Simulation summary

Calculations on C14 ZrAl2 (P63/mmc) with r²SCAN+D4 yield a unit cell volume (Z = 4) of 209.4 Å³.
Calculations on Mo2 Nb3 Rh1 (#123) with BEEF-vdW yield a volume of the unit cell (Z = 1) of 100.4 Å³ and a volume per atom of 16.73 Å³.
With PBE0, we obtain for cesium magnesium fluoride (CsMgF3) (#221) a unit cell volume of 74.50 Å³ and a number of formula units Z of 1.
Calculations on Br2 Cs2 I4 Nb1 (#139) with SevenNet-0 (machine-learned potential) yield a unit-cell volume (Z = 2) of 807.4 Å³.
With MACE-MPA-0 (machine-learned potential), we obtain for Na2 Nb1 O6 Sb1 (#146) a volume of the unit cell (hexagonal axes, Z = 3) of 406.4 Å³.
With MACE-MPA-0 (machine-learned potential), we obtain for ordered K0.5Rb1.5LiBi (#6) a cell volume of 326.9 Å³ and a number of atoms in the cell of 8.
Calculations on N1 Na1 Sn1 (#186) with HSE06+D3 yield a unit cell volume of 99.54 Å³ and a number of formula units Z of 2.
Calculations on SnPb3F12 (P4/mmm) with HSE06 yield a unit cell volume of 357.4 Å³ and a number of atoms in the cell of 16.
With r²SCAN, we obtain for Mo1 Si3 V4 (#140) a cell volume V (32 atoms) of 424.1 Å³.
With r²SCAN, we obtain for Ba7PdIr8F48 (P1) a cell volume V (64 atoms) of 921.6 Å³.
Calculations on Ba2 Ge1 O6 Zr1 (#225) with PET-OMat-S (machine-learned potential) yield a unit cell volume of 546.6 Å³ and a number of atoms in the cell of 40.
With r²SCAN, we obtain for Li1 N3 V2 (#63) a conventional cell volume (24 atoms) of 243.1 Å³.
Calculations on SrCa3Hf4O12 (Pmc21) with r²SCAN yield a unit cell volume of 517.6 Å³ and a number of formula units Z of 2.
Calculations on PbCu6O8 (Fm-3m) with r²SCAN+U yield a unit cell volume (60 atoms) of 794.4 Å³.
With r²SCAN, we obtain for Al2 Ga3 In1 Mn6 (#8) a unit cell volume of 351.0 Å³, a number of atoms in the cell of 24 and a volume per atom of 14.62 Å³.
With rMS-RPBEl, we obtain for rock-salt NbC (Fm-3m) a cell volume (Z = 4) of 89.65 Å³ and a volume per atom of 11.21 Å³.